Simulation summary

1. film of tetragonal Cr5B3(001) on rhombohedral Bi2Te3(0001): r2SCAN+rVV10 minimum distance across the interface d_min 2.54 Å, interfacial dipole energy 0.0376 eV
2. film of cubic LaTe(100) on orthorhombic PbCl2(100): r2SCAN+rVV10 minimum distance across the interface d_min 2.85 Å, interfacial dipole energy -1.50 eV
3. film of cubic LaZn(100) on monoclinic B4C(010): r2SCAN+rVV10 minimum distance across the interface d_min 2.09 Å
4. P-31c Ti3O(0001) on R3m InSe(0001): r2SCAN+rVV10 minimum distance across the interface d_min 2.45 Å, interfacial dipole energy -0.65 eV
5. film of cubic Cu3NbS4(100) on tetragonal BiOBr(001): r2SCAN+rVV10 minimum distance across the interface d_min 2.46 Å
6. I4/mcm Ni2B(101) on Fm-3m BaO(100): r2SCAN+rVV10 minimum distance across the interface d_min 1.95 Å, interfacial dipole energy 3.04 eV
7. Fm-3m TaN(100) on P-4m2 AlInAs2(100) [zincblende (110)]: r2SCAN+rVV10 minimum distance across the interface d_min 1.92 Å, interfacial dipole energy -1.91 eV
8. I4/mcm Ta2Ni(211) on F-43m CdTe(110): r2SCAN+rVV10 minimum distance across the interface d_min 2.51 Å, interfacial dipole energy 0.19 eV
9. film of tetragonal TaO2(100) on orthorhombic LaRhO3(110): r2SCAN+rVV10 minimum distance across the interface d_min 1.81 Å
10. film of cubic RhSi(110) on tetragonal BaTiO3(110): r2SCAN+rVV10 minimum distance across the interface d_min 1.66 Å, interfacial dipole energy 1.48 eV
11. film of tetragonal MnGa(101) on hexagonal Ti2GaC(0001): r2SCAN+rVV10 minimum distance across the interface d_min 2.61 Å
12. film of orthorhombic HfSi(110) on hexagonal MoTe2(0001): r2SCAN+rVV10 minimum distance across the interface d_min 2.88 Å, interfacial dipole energy -0.399 eV
13. film of orthorhombic HfSi(110) on hexagonal AlN(10-10), fit 2: r2SCAN+rVV10 minimum distance across the interface d_min 1.89 Å, interfacial dipole energy -0.127 eV
14. film of bct In(101) on tetragonal Tb2O2Te(101): r2SCAN+rVV10 minimum distance across the interface d_min 2.38 Å, interfacial dipole energy 1.67 eV
15. Fm-3m Li2O(111) on Fd-3m Si(111), fit 2: r2SCAN+rVV10 minimum distance across the interface d_min 1.70 Å
16. Fm-3m TaC(100) on F-43m ZnS(110): r2SCAN+rVV10 minimum distance across the interface d_min 2.26 Å, interfacial dipole energy -1.08 eV